Compound  Symmetry  Theory  Remark  Result
CuCe2CsTeSe3  Cmcm  r2SCAN+rVV10  -  E_above_hull 0.0 meV/atom; cohesive energy E_c 4.71 eV atom⁻¹; ρ_calc 5.67 g/cm3; formation enthalpy with spin-orbit coupling -1.681 eV atom⁻¹
C13H13AgN4O3S  P-1  r2SCAN+rVV10  -  E_above_hull 281 meV/atom; cohesive energy E_c 4.83 eV atom⁻¹; ρ_calc 1.99 g/cm3
Ti6In2O  Fm-3m  DFT-r2SCAN  -  E_above_hull 29 meV/atom; cohesive energy E_c 4.78 eV atom⁻¹; ρ_calc 6.13 g/cm3
Pr2H4S  R-3m  DFT-r2SCAN  4f levels left out  E_above_hull 0.0 meV/atom; ρ_calc 5.38 g/cm3